DFT results

Compound, Space group, Method, Linear specific heat coefficient γ [mJ/(mol K²)]
BaIrRhO6, "P-31m, trigonal", PBEsol+DMFT, 23.706